Calculated properties

| compound | space group | theory | remark | result |
|---|---|---|---|---|
| DyCuAl intermetallic | P-62m | HSEsol | other calculations of this phase find no net moment | total magnetization 5.27 μB per formula unit |
| Ni2Cu | P-3m1 | PBEsol | - | total magnetic moment 0.88 μB/formula unit |
| Na4O6TeZn | C2/m | HSE06 | - | net moment per formula unit 0.00 μB |
| AsMn2O8P | Amm2 | PBE | another spin order may be lower | magnetic moment 8.00 μB per formula unit |
| InCoO3 (indium cobalt oxide) | P63/mmc | PW91 | another spin order may be lower | magnetic moment 1.69 μB per formula unit |
| UPd2Si2 (uranium palladium silicide) | I4/mmm | AM05+SOC | - | net moment per formula unit 0.00 μB |
| S3Se3VZr2 | P3m1 | rVV10 | another spin order may be lower | magnetic moment per formula unit 1.05 μB |
| Au3Mo4F32 (gold molybdenum fluoride) | P-1 | r2SCAN+U | the magnetic order is undecided | magnetic moment 1.00 μB per formula unit |